DFT results

compound & symmetry & method & result \\
\hline
Al$_2$PdFe & P4/mmm & HSE12s & unit cell volume 50.23 Å³; number of atoms in the cell 4 \\
MnP-type nickel monosilicide & Pnma & CHGNet 0.3.0 (machine-learned potential) & unit-cell volume 97.39 Å³; number of atoms in the cell 8 \\
Bi$_{12}$Rh$_4$Ca & Im$\bar{3}$ & r2SCAN+rVV10 & volume of the conventional unit cell (34 atoms) 918.3 Å³ \\
Cu$_2$Pt$_3$Sr & P6/mmm & HSE12s+SOC & conventional cell volume (6 atoms) 105.2 Å³; volume per atom 17.53 Å³ \\
LiBC8 & C2/m & r²SCAN & unit cell volume (80 atoms) 751.2 Å³ \\
Cu$_2$NbZrGe$_4$ & P4mm & r²SCAN & unit-cell volume 126.3 Å³; number of formula units Z 1 \\
BaSrOI2 & Ima2 & r2SCAN+rVV10 & unit cell volume (20 atoms) 668.6 Å³; volume per atom 33.43 Å³ \\
PbGe$_5$ & I$\bar{4}$m2 & r²SCAN & unit cell volume 307.5 Å³; number of formula units Z 2 \\
potassium chloride & - & PET-OMAD-S (machine-learned potential) & unit cell volume 243.2 Å³; number of atoms in the cell 8 \\
NaLi3ZrSe4 & P-43m & r²SCAN & unit cell volume (9 atoms) 249.9 Å³ \\
phosphorus pentoxide & P321 & r²SCAN & unit cell volume 89.32 Å³; number of formula units Z 1 \\
CaTlSeBr & R3m & rev-vdW-DF2 & volume of the unit cell (hexagonal axes) 374.4 Å³; number of atoms in the cell 12; volume per atom 31.20 Å³ \\
AlGaSrS$_4$ & P4/nbm & WC & cell volume (14 atoms) 318.7 Å³; volume per atom 22.76 Å³ \\
AgMg$_6$La & R$\bar{3}$m & r²SCAN & conventional cell volume (hexagonal axes) 579.8 Å³; number of formula units Z 3 \\
Al$_3$Cu$_3$Ir$_2$ & P3m1 & r²SCAN & cell volume (Z = 1) 114.3 Å³ \\
InB$_5$P$_6$ & R3 & HSE06 & volume of the conventional unit cell (hexagonal axes, Z = 3) 485.4 Å³; volume per atom 13.48 Å³ \\